With r2SCAN, we obtain for AgCu7 (P-6m2) a cell volume V of 108.0 Å³ and a number of formula units Z of 1.
With r2SCAN, we obtain for FeMnCo2Ni8 (P-31m, No. 162) a unit cell volume of 130.5 Å³ and a number of atoms in the cell of 12.
With r2SCAN, we obtain for CaRh2O4 (Pnma, No. 62) a volume of the unit cell of 303.0 Å³ and a number of atoms in the cell of 28.
Calculations on SnSrNb2O6 (P4/mmm, No. 123) with PBE yield a unit cell volume of 133.6 Å³ and a number of formula units Z of 1.
Calculations on BaAl2Sb2O7 (R32, No. 155) with r²SCAN+rVV10 yield a unit cell volume (hexagonal axes, Z = 3) of 610.2 Å³.
With HSE06, we obtain for RbFeTe2 (C2/c, No. 15) a cell volume V (Z = 4) of 604.9 Å³.
Calculations on ZrTa3Si4 (Pmm2, No. 25) with PBEsol yield a unit cell volume of 129.2 Å³ and a number of atoms in the cell of 8.
Calculations on ScInSe2 (Amm2) with PBEsol yield a unit cell volume of 175.3 Å³ and a number of formula units Z of 2.
Calculations on CaZn2 (Fd-3m, No. 227) with LDA yield a cell volume (24 atoms) of 436.8 Å³.
Calculations on Mg3Sc4O8 (R-3m, No. 166) with r2SCAN yield a unit cell volume (hexagonal axes, 45 atoms) of 489.1 Å³.
With rVV10, we obtain for Sb2CrS6 (C2/m, No. 12) a conventional cell volume of 404.4 Å³ and a number of formula units Z of 2.
Calculations on BiAlS3 (R3c, No. 161) with PBEsol yield a conventional cell volume (hexagonal axes) of 628.1 Å³ and a number of formula units Z of 6.